Computed values

Compound  Symmetry  System  Method  Remark  Minimum stable defect charge q [e]
4H-SiC  -  C on the Si site complexed with a F interstitial defect  HSE06  C_Si–F_i can rearrange into a lower defect; shallow levels aren't counted  -1
o-HfO2  Pca21, no. 29  Hf-site Y  HSE06  shallow levels aren't counted  -1
CaF2  Fm-3m, no. 225  Ca-site Y complexed with a H interstitial defect  HSE06  the host may rearrange around Y_Ca–H_i(-2); shallow levels aren't counted  -2
cubic Sc2O3  -  Sc-site Mg  HSE06  shallow levels aren't counted  -1